DFT results

| Formula | Space group | Case | Method | Remark | Peak thermoelectric power factor per relaxation time at 300 K [×10¹⁰ W/(m K² s)] | Peak thermoelectric power factor per relaxation time at 600 K [×10¹⁰ W/(m K² s)] | Peak thermoelectric power factor per relaxation time at 900 K [×10¹⁰ W/(m K² s)] |
|---|---|---|---|---|---|---|---|
| BaLaAuTeSe2 | Cmcm | holes | HSE06 with spin–orbit coupling | - | 5.7 | 13 | 20 |
| NaTbSe2 | R-3m | holes | r²SCAN with spin–orbit coupling | - | 7.5 | 20 | 33 |
| rock-salt TmBi | - | CB electrons | HSE | - | 1.1 | 4.4 | 9.7 |
| CsC2N5 | C2/c | holes | r²SCAN with spin–orbit coupling | The holes are so heavy that they may hop rather than move in bands, which the calculation assumes | 8.1 | 9.2 | 9.2 |
| HfZrTiNi3PdAs4 | Pm | CB electrons | HSE06 with spin–orbit coupling | - | 6.9 | 16 | 16 |
| β-Cd3TeO6 | - | holes | r²SCAN with spin–orbit coupling | The undoped crystal's own electrons and holes change the coefficient by 10 μV/K or more up to 10¹⁸ per cm³ at 900 K, and the second set's often at heavier doping and lower temperature too. Those values hang on the gap, and on giving electrons and holes the same relaxation time. r2SCAN usually makes a gap too narrow. HSE06 gives these bands a gap of 2.44 eV | 24 | 31 | 33 |
| Ba2LaSbO6 | R-3 | CB electrons | HSE06 with spin–orbit coupling | - | 10 | 29 | 50 |
| cubic perovskite PbZrO3 | - | holes | HSE06 with spin–orbit coupling | - | 32 | 79 | 120 |
| HfGeO4 | I41/a | electrons | r²SCAN with spin–orbit coupling | - | 19 | 45 | 63 |
| NaMgF3 | Pnma | electrons | r²SCAN with spin–orbit coupling | - | 3.1 | 8.7 | 16 |
| FeSn2(CN)6 | P-3 | electrons | r²SCAN with spin–orbit coupling | - | 15 | 28 | 36 |
| sulvanite Cu3NbTe4 | P-43m | holes | r²SCAN with spin–orbit coupling | The undoped crystal's own electrons and holes change the coefficient by 10 μV/K or more up to 10¹⁸ per cm³ at 900 K, and the second set's often at heavier doping and lower temperature too. Those values hang on the gap, and on giving electrons and holes the same relaxation time. r2SCAN usually makes a gap too narrow. HSE06 gives these bands a gap of 1.41 eV | 6.1 | 20 | 35 |